DFT results

Compound  Symmetry  System  Theory  Remark  Result  observed
Mn3Pd4Zn  I4/mmm  -  N12  -  near-Fermi-level density of states (DOS, window half-width ≈ 0.4 eV) 0.469 states/eV per atom; largest single-site spin moment (m_max) 3.790 μB  -
CoRhNi4Zn2C2  I4/mmm  -  PET-OMat-S (machine-learned potential)  without LO-TO splitting  highest Γ-point phonon frequency 787 cm-1  -
DyPdAs  Pnma  -  r2SCAN  -  Fermi-level density of states 0.015 per eV per atom  -
BaMn2As2  I4/mmm  -  BLYP  -  calculated minimum vertical gap between the valence and conduction bands 0.36 eV  -
WP2  Cmc21  Al substituting for W, 1 in 12  HSE06  -  substitution energy 2.19 eV  -
Ti5TaZn4  P4/mmm  -  r2SCAN  -  slope of ln(magnetic moment) vs. ln(volume) 5.31; modulus of hydrostatic compression 116 GPa  -
thortveitite (Sc2Si2O7)  C2/m  +2.4% biaxial strain in the (001) plane, other dimensions held  r2SCAN  -  minimum optical phonon frequency ω_min at the Γ point (imaginary modes negative) 142.8 cm-1; ε∞ (isotropic average) 3.346; isotropically averaged refractive index n(λ → ∞) 1.829  unstrained Sc2Si2O7 (thortveitite, C2/m): refractive index = 1.756 (single crystal, at 589 nm, least principal value)
LaPdSn2  P2_1/m  -  r2SCAN  -  elastic constant C11 97.7 GPa; elastic constant C12 53.8 GPa; elastic constant C13 71.2 GPa; elastic constant C22 110 GPa; elastic constant C23 72.6 GPa; elastic constant C33 120 GPa  -
Mg2Al2S5  P-3m1  Fe on Al's site  r²SCAN+rVV10, against HSE06's band edges  -  energy of the defect's acceptor level (E_VBM = 0) 1.13 eV; ionisation energy of the defect's deepest level with respect to the closer band edge 1.13 eV  -
BaMgZn4Al2  R-3m  -  r2SCAN  -  bandwidth of hyperbolic dispersion 0.00 eV; average interband ε₂ between 800 and 2500 nm 39  -
Cd2La2Sb2N  I4/mmm  -  HSE06  -  mean atomic volume 25.7 Å^3/atom  -
Li3Gd(BO3)2  P21/c  at 300 K  r2SCAN  -  lattice thermal conductivity along the a axis within a single 100 nm grain 2.7 W/m-K; single-grain lattice thermal conductivity κl (b axis, 100 nm grain) 2.1 W/m-K; κL ∥ c (within one 100 nm grain) 2.2 W/m-K  -
orthorhombic Mo2C(010)/rhombohedral IrF3(01-12) interface  -  -  r²SCAN+rVV10  -  minimum interfacial distance 2.13 Å; interface dipole -3.21 eV  -
NaPr(SeO4)2  P-1  vacant Na site (VNa)  r²SCAN with HSE06 band edges  further charges may be stable  emission FWHM at room temperature for electron capture in charge state 0 0.74 eV  -
Cs4ZrO4  P21/c  -  r²SCAN+rVV10  -  cesium phonon band centre 67 cm-1; zirconium phonon band centre 234 cm-1; oxygen phonon band centre 315 cm-1  -
Ca2Mg3Pt2Ga  Cm  -  r2SCAN  -  bandwidth of hyperbolic dispersion 0.00 eV; average interband ε₂ between 800 and 2500 nm 40  -
SrAg2PdF6  P2_1/c  -  r2SCAN  -  average net Bader charge per Ag atom 0.76 e; average net Bader charge per Sr atom 1.73 e; average net Bader charge per Pd atom 1.09 e; average net Bader charge per F atom -0.72 e  -
KCoMnCl6  P1  -  r²SCAN+U+rVV10  -  CBM effective mass 12.00 m0  -
MgHgTe2  P-4m2  -  HSE06 + SOC  -  intrinsic electrical conductivity divided by the relaxation time at 600 K 5.2e-05 ×10¹⁸ per Ω m s; intrinsic electrical conductivity divided by the relaxation time at 900 K 0.0039 ×10¹⁸ per Ω m s  -
BaPtSi3  I4mm  -  SevenNet-l3i5 (machine-learned potential)  -  minimum optical phonon frequency ω_min at the Γ point (imaginary modes negative) 89.29 cm-1  -
RbGdS2(10-14) surface  R-3m  S-terminated, with RbGd beneath  r²SCAN+rVV10  -  surface energy σ 0.51 J m-2  -
amorphous Ti89Ta11 oxide  -  -  r2SCAN  a learned potential made the glass  static dielectric constant 29.421  -
Au2S  Pn-3m  at 2 GPa  M05-2X  -  calculated band gap 5.23 eV  -
Sr3In4Ga2As6  P2/m  -  r2SCAN  -  mean atomic volume 27.0 Å^3/atom  -